formula; symmetry; system; theory; electronic density of states near the Fermi level (within about 0.2 eV) [states/eV per atom]; mean carrier speed at the Fermi energy [10⁵ m/s]
NiSiP2; P-4m2; +1% biaxial strain in the (001) plane, other dimensions held; HSE06; 0.243; 7.690